Computed values

gold rhodium selenide AuRhSe2 (space group R-3m); PET-OMat-S (machine-learned potential); unit-cell volume (hexagonal axes, 12 atoms): 272.4 Å³
L12 Pt3Pb (space group Pm-3m); EAM (force field); unit-cell volume: 75.13 Å³; number of atoms in the cell: 4
Ge1 O6 Si2 (space group C2); DFT (PBE); unit-cell volume: 245.9 Å³; number of atoms in the cell: 18; volume per atom: 13.66 Å³
Na9Sm6NbO16 (space group P2/m); hybrid DFT (HSE06); unit-cell volume (64 atoms): 908.2 Å³